First-principles data

| crystal | symmetry | case | theory | result |
|---|---|---|---|---|
| aluminium monotelluride | P6$_{3}$/mmc, #194 | negative charge carriers (e⁻) | HSE06 + SOC | Seebeck coefficient at 600 K (doping 1e+18 per cm³) -639 μV/K; Seebeck coefficient at 600 K (doping 1e+19 per cm³) -441 μV/K; Seebeck coefficient at 600 K (doping 1e+20 per cm³) -246 μV/K; Seebeck coefficient at 600 K (doping 1e+21 per cm³) -81 μV/K |
| SrRh$_{2}$Sn$_{2}$ | P4/nmm, #129 | - | DFT-r2SCAN | phonon energy below which half of the resistivity at 77 K lies 7.9 meV |